formula & symmetry & system & theory & remark & result \\
\hline
orthorhombic AlFe$_{6}$Ti$_{5}$ & #71 & - & r2SCAN meta-GGA & - & aluminum electric field gradient (V$_{zz}$) -0.18 ×10²¹ V/m²; η$_{Q}$(Al) 0.18; Al quadrupolar coupling constant C$_{Q}$ (absolute value) 0.645 MHz; highest Al NQR frequency 0.192 MHz \\
rhombohedral TaLaN$_{2}$(10$\bar{1}$4) surface & #166 & - & r2SCAN meta-GGA & - & surface energy 1.10 J/m² \\
hexagonal Sn$_{2}$Ni$_{4}$CaSr & #187 & - & r2SCAN meta-GGA & - & density of states at the Fermi level with spin-orbit coupling 0.56 per eV per atom \\
tetragonal GaZn$_{4}$Ag$_{3}$Sr$_{2}$ & #115 & - & r2SCAN meta-GGA & - & Bader volume averaged over Sr sites 19.8 Å^3; Bader volume averaged over Ag sites 25.2 Å^3; Bader volume averaged over Zn sites 19.2 Å^3; Bader volume averaged over Ga sites 22.1 Å^3 \\
triclinic AuAg$_{3}$F$_{12}$ & #2 & - & r2SCAN meta-GGA & - & bulk modulus B$_{0}$ 23 GPa \\
DyPS4 & I41/acd & Ni on Dy's site, site 8a at 0 0.25 0.38 & r2SCAN with HSE06 band edges & 4f levels left out & charge-state transition level (1-/2-) referenced to the VBM 2.20 eV; charge-state transition level (1-/2-) under the CBM 1.01 eV; charge-state transition level (2-/3-) referenced to the VBM 3.19 eV; charge-state transition level (2-/3-) under the CBM 0.02 eV \\
tetragonal SnAlFe$_{6}$ & #123 & - & r2SCAN meta-GGA & - & D$_{calc}$ 7.69 g/cm³ \\
triclinic Ti$_{3}$O$_{5}$F & #2 & - & r2SCAN+U & - & shear modulus 88.9 GPa; elastic modulus 229 GPa; lateral contraction ratio ν 0.29; D$_{calc}$ 4.12 g/cm³; modulus of hydrostatic compression 171 GPa; universal elastic anisotropy (A$_{U}$) 1.4 \\
FeNi5Al4 & P4/mmm & - & r2SCAN meta-GGA & - & mean net atomic charge of Fe from Bader analysis 0.43 e; mean net atomic charge of Ni from Bader analysis -1.57 e; mean net atomic charge of Al from Bader analysis 1.86 e \\
rhombohedral BiMg$_{2}$S & #166 & - & HSE06 hybrid DFT & - & lowest Γ-point phonon frequency excluding acoustic modes (imaginary reported as negative) 90.63 cm-1 \\
LiGdOS & P4/nmm & - & r2SCAN meta-GGA & - & effective mass of electrons in the (001) plane 0.40 mₑ; electron m* (∥ c) 1.6 mₑ \\
Th3Pt4 & R-3 & - & r2SCAN meta-GGA & - & shear modulus 28.2 GPa; elastic modulus 79.1 GPa; lateral contraction ratio ν 0.40; D$_{calc}$ 15.4 g/cm³; modulus of hydrostatic compression 135 GPa; universal elastic anisotropy (A$_{U}$) 0.35 \\
tetragonal Mn$_{3}$Tm$_{2}$Ge$_{5}$ & #128 & - & r2SCAN meta-GGA & 4f levels left out & calculated band gap E$_{g}$ 0.00 eV \\
orthorhombic WGaK$_{3}$N$_{4}$ & #52 & - & r2SCAN meta-GGA & - & mean specific surface energy of the Wulff polyhedron 0.56 J/m²; surface area fraction of the dominant form on the equilibrium crystal shape 50 %; Wulff shape flatness 1.05; elongation of the Wulff shape 2.65; sphericity Ψ of the equilibrium particle shape 0.82; formation energy ΔE$_{f}$ for a 5 nm crystallite -0.392 eV atom⁻¹ \\
BaCaTi2N4 & P4mm & - & r2SCAN meta-GGA & - & formation energy relative to the convex hull 49 meV per atom; cohesive energy per atom 5.61 eV atom⁻¹; D$_{calc}$ 4.63 g/cm³ \\
monoclinic Cd$_{2}$Cs$_{2}$Te$_{2}$Se & #12 & - & r2SCAN+rVV10 & - & 5p orbital population per Cs atom (occupied states) 6.0; Cs 5p-band center vs. VBM (occupied states) -8.26 eV; 4d orbital population per Cd atom (occupied states) 10; Cd 4d-band center vs. VBM (occupied states) -8.26 eV; 5s orbital population per Te atom (occupied states) 1.9; Te 5s-band center vs. VBM (occupied states) -10.42 eV \\
CoBe2B & Pnma & - & r2SCAN meta-GGA & - & shear modulus 119 GPa; elastic modulus 299 GPa \\
Bi3IrS6 & P21/m & - & r2SCAN+rVV10 & - & bulk-to-shear modulus ratio 2.39; longitudinal wave velocity 3.01 km s⁻¹; shear sound velocity 1.56 km s⁻¹; average speed of sound 1.75 km s⁻¹; Debye temperature 181 K; minimum lattice thermal conductivity 0.41 W/m·K \\
rhombohedral Co$_{10}$FeMn$_{4}$Ge$_{5}$ & #166 & - & r2SCAN meta-GGA & - & minimum Co–Ge interatomic distance 2.43 angstrom; minimum Fe–Co interatomic distance 2.43 angstrom; minimum Mn–Co interatomic distance 2.46 angstrom \\
monoclinic hafnium oxide & #12 & - & r2SCAN with spin–orbit coupling & - & hole-band spin splitting 0.00 meV; coefficient α of the SOC-induced valence-band spin splitting 0.00 eV Å; conduction band spin-splitting energy 0.00 meV; spin-splitting parameter α of the conduction band 0.00 eV Å \\
rhombohedral Ga$_{3}$La$_{4}$ & #148 & - & r2SCAN meta-GGA & - & D$_{calc}$ 6.485 g/cm³; mean nearest-neighbour distance 3.190 angstrom; length of lattice vector a 14.12 angstrom; unit cell dimension c 6.806 angstrom; average of the 14 shortest interatomic distances from the Ga site 3.588 angstrom \\
monoclinic CoBa$_{2}$Si$_{2}$O$_{7}$ & - & 300 K & r2SCAN+U & - & a-axis κ$_{ph}$ within one 100 nm crystallite 2.5 W/m·K; lattice thermal conductivity κ$_{L}$ of an individual 100 nm crystallite along the b axis 1.6 W/m·K; intragrain lattice thermal conductivity along c for a grain size of 100 nm 2.5 W/m·K \\
tetragonal Ga$_{2}$CaTe$_{4}$ & #111 & - & DFT (PBEsol) & - & lowest Γ-point phonon frequency excluding acoustic modes (imaginary reported as negative) 39.48 cm-1 \\
Sc$_{4}$Ru$_{2}$PdIn & R$\bar{3}$m & - & r2SCAN meta-GGA & - & σ$_{abs}$/V for a small spherical nanoparticle in water at λ = 400–700 nm 17 μm²/μm³; σ$_{abs}$/V for a small spherical nanoparticle in water at λ = 700–1350 nm 7.4 μm²/μm³ \\